| Crystal | Symmetry | Method | Result |
|---|---|---|---|
| orthorhombic Ag3CuAu2Sn2 | Amm2, orthorhombic | PET-OMat-S (machine-learned potential) | unit cell volume 299.8 Å³; number of formula units Z 2 |
| monoclinic Ca4Hf4O11 | Pm, monoclinic | r2SCAN | unit cell volume (19 atoms) 254.2 Å³ |